At the HSE06 level, Y4PAsSb2 (P2/m) (on the lattice of Sc4PAsSb2) shows a theoretical electronic band gap of 0.00 eV.

According to LDA, Be6S5O (P31m) has a theoretical electronic band gap of 3.61 eV.

At the DD-RSH-CAM level, YInGa2N4 (I-4) (-2.4% biaxial strain in the (001) plane) shows a theoretical electronic band gap of 2.88 eV.

According to HSE06, Hg3SeS2 (Cmc21) has a theoretical electronic band gap of 0.26 eV.

According to r²SCAN, MoZnSn4 (I4/mcm) has a theoretical electronic band gap of 0.00 eV.

According to HSE06, Ba2GeTe2Se2 (#11) has a theoretical electronic band gap of 1.55 eV.

According to HSE06, Cu2CdSnTeS3 (Cm) has a theoretical electronic band gap of 0.87 eV.

According to HSE06, Ga3Al2As2Sb3 (I-4m2) has a theoretical electronic band gap of 0.96 eV.

At the HSE06+D3(BJ) level, 2H-WSe2 ((0001) biaxial strain, ε∥ = +2.25%, ε⊥ = 0) shows a theoretical electronic band gap of 1.27 eV. In experiments on WSe2 (P63/mmc), the band gap is 1.2 eV (n-type).

At the HSE06 level, BaCaZn2Sn2 (#164) shows a theoretical electronic band gap of 0.00 eV.

At the HSE06 level, Li3CeY2S6 (#12) shows a theoretical electronic band gap of 2.69 eV.

At the r²SCAN level, Mn5Rh3 (#65) shows a theoretical electronic band gap of 0.00 eV.

At the BEEF-vdW level, Hf3Pb (#63) (remark: doubtful) shows a theoretical electronic band gap of 0.00 eV.

According to LDA, ZrTiNi2Si2 (#115) (in the ZrTiPt2Si2 lattice) has a theoretical electronic band gap of 0.62 eV.

According to DD-RSH-CAM, C16H4F6P2S2 (#2) has a theoretical electronic band gap of 3.03 eV.

At the HSE06 level, w-BN (applied [1-100]–[11-20] shear of +2.25%) shows a theoretical electronic band gap of 6.43 eV. In experiments on unstrained BN (hexagonal, P63/mmc), the band gap is 5.8 eV (direct).